* Hf3TiC4 (Pm-3m, cubic): r2SCAN+DMFT at 600 K with a fixed double counting DMFT magnetic-ion character of the band-edge states (lesser of the two edge values, 0 if there is no gap or a broad band defines it) 0.00 %, electronic heat capacity coefficient by DMFT 2.216 mJ/(mol K²)
* Ti2VGa (Fm-3m, cubic), double counting: fixed, bands: pbesol, kelvin: 600: PBEsol+DMFT at 600 K with a fixed double counting DMFT magnetic-ion character of the band-edge states (lesser of the two edge values, 0 if there is no gap or a broad band defines it) 0.00 %, electronic heat capacity coefficient by DMFT 25.2 mJ/(mol K²)
* ScZr8Co9Ni3Sn9 (P31m, trigonal): r2SCAN+DMFT at 600 K with a fixed double counting DMFT magnetic-ion character of the band-edge states (lesser of the two edge values, 0 if there is no gap or a broad band defines it) 0.00 %, electronic heat capacity coefficient by DMFT 135 mJ/(mol K²)
* Hf2V3FeC2 (P4mm, tetragonal), double counting: fixed, bands: pbesol, kelvin: 600: PBEsol+DMFT at 600 K with a fixed double counting DMFT magnetic-ion character of the band-edge states (lesser of the two edge values, 0 if there is no gap or a broad band defines it) 0.00 %, electronic heat capacity coefficient by DMFT 20.8 mJ/(mol K²)
* Ti4N (Cmmm): r2SCAN+DMFT at 600 K with a fixed double counting DMFT magnetic-ion character of the band-edge states (lesser of the two edge values, 0 if there is no gap or a broad band defines it) 0.00 %, electronic heat capacity coefficient by DMFT 6.5 mJ/(mol K²)
* Co2Ni13 (P-1, triclinic): r2SCAN+DMFT at 600 K with a fixed double counting DMFT magnetic-ion character of the band-edge states (lesser of the two edge values, 0 if there is no gap or a broad band defines it) 0.00 %, electronic heat capacity coefficient by DMFT 228 mJ/(mol K²)
* V9InSn2 (P4_2/mmc, tetragonal): PBEsol+DMFT at 600 K with a fixed double counting DMFT magnetic-ion character of the band-edge states (lesser of the two edge values, 0 if there is no gap or a broad band defines it) 0.00 %, electronic heat capacity coefficient by DMFT 88 mJ/(mol K²)
* TiAl2Si (I4/mmm, tetragonal): PBEsol+DMFT at 600 K with a fixed double counting DMFT magnetic-ion character of the band-edge states (lesser of the two edge values, 0 if there is no gap or a broad band defines it) 0.00 %, electronic heat capacity coefficient by DMFT 5.36 mJ/(mol K²)
* Co3NiAlSi3 (Pm): r2SCAN+DMFT at 600 K with a fixed double counting DMFT magnetic-ion character of the band-edge states (lesser of the two edge values, 0 if there is no gap or a broad band defines it) 0.00 %, electronic heat capacity coefficient by DMFT 19.2 mJ/(mol K²)
* B27-titanium monoboride (TiB): PBEsol+DMFT at 600 K with a fixed double counting DMFT magnetic-ion character of the band-edge states (lesser of the two edge values, 0 if there is no gap or a broad band defines it) 0.00 %, electronic heat capacity coefficient by DMFT 2.74 mJ/(mol K²) [measured: Sommerfeld coefficient 2.96 mJ/(mol K²)]
* Zr2VMn3 (P6_3/mmc, hexagonal), double counting: fixed, bands: pbesol, kelvin: 600: PBEsol+DMFT at 600 K with a fixed double counting DMFT magnetic-ion character of the band-edge states (lesser of the two edge values, 0 if there is no gap or a broad band defines it) 0.00 %, electronic heat capacity coefficient by DMFT 46.8 mJ/(mol K²)
* Ti2Mo2C3 (C2/m, monoclinic): PBEsol+DMFT at 600 K with a fixed double counting DMFT magnetic-ion character of the band-edge states (lesser of the two edge values, 0 if there is no gap or a broad band defines it) 0.00 %, electronic heat capacity coefficient by DMFT 6.3 mJ/(mol K²)
* Ti5GeSi2 (I4/mcm, tetragonal): r2SCAN+DMFT at 600 K with a fixed double counting DMFT magnetic-ion character of the band-edge states (lesser of the two edge values, 0 if there is no gap or a broad band defines it) 0.00 %, electronic heat capacity coefficient by DMFT 22.56 mJ/(mol K²)
* Zr3TiPb2N2 (P3m1, trigonal): PBEsol+DMFT at 600 K with a fixed double counting DMFT magnetic-ion character of the band-edge states (lesser of the two edge values, 0 if there is no gap or a broad band defines it) 0.00 %, electronic heat capacity coefficient by DMFT 10.24 mJ/(mol K²)
* MgTi5N6 (C2/m, monoclinic): PBEsol+DMFT at 600 K with a fixed double counting DMFT magnetic-ion character of the band-edge states (lesser of the two edge values, 0 if there is no gap or a broad band defines it) 0.00 %, electronic heat capacity coefficient by DMFT 12 mJ/(mol K²)
* Ti2Sn3 (Cmce): PBEsol+DMFT at 600 K with a fixed double counting DMFT magnetic-ion character of the band-edge states (lesser of the two edge values, 0 if there is no gap or a broad band defines it) 0.00 %, electronic heat capacity coefficient by DMFT 7.5 mJ/(mol K²)